Mn2Al5 in P63/mmc was studied in r2SCAN meta-GGA, where its ρλ product along the least favorable axis equals 43.1 ×10⁻¹⁶ Ω m².